Calculated properties

Calculations on CuNi2Ti3(PO4)6 (space group P1, No. 1) with r2SCAN+U yield a formation energy per atom of -2.48 eV atom⁻¹.